According to r2SCAN+rVV10, orthorhombic holmium zinc sulfide (Ho6ZnS4) (Cmcm, No. 63) (remark: 4f moments left out) has a net magnetic moment of 0.00 μB/formula unit.